Formula & Space group & Theory & Zero-point vibrational energy (ZPVE) from a machine-learning interatomic potential [meV/atom] & Harmonic lattice entropy at 298 K from ML force field phonons [J/(mol K)] \\
\hline
AgCdBeInTe4 & I-4 & a learned potential, harmonic, on a structure that the potential relaxed and DFT didn't & 27.3 & 331.2 \\